We ran r2SCAN+rVV10 on ordered Mg0.25Hg0.75Te in P-43m, cubic and found that its isochoric heat capacity (50 K) is 27.8 J/(mol K), its isochoric heat capacity (100 K) is 40.2 J/(mol K), its isochoric heat capacity (200 K) is 46.8 J/(mol K), its isochoric heat capacity (298 K) is 48.4 J/(mol K), its isochoric heat capacity (600 K) is 49.6 J/(mol K) and its isochoric heat capacity (1000 K) is 49.8 J/(mol K).
We ran r²SCAN on Ho2O3 in Ia-3 and found that its vibrational entropy (50 K) is 8.0 J/(mol K), its vibrational entropy (100 K) is 29.0 J/(mol K), its vibrational entropy (200 K) is 73.0 J/(mol K), its vibrational entropy (298 K) is 110.0 J/(mol K), its vibrational entropy (600 K) is 187.5 J/(mol K) and its vibrational entropy (1000 K) is 249.0 J/(mol K). In experiments on it, the standard entropy is 158.2 J/(mol K) (cubic, 298 K).